First-principles data

We ran PET-OMat-S (machine-learned potential) on Hg3Be4S3Te4 (space group R3m, No. 160) and found that its unit cell volume (hexagonal axes) is 1007 Å³ and its number of formula units Z is 3.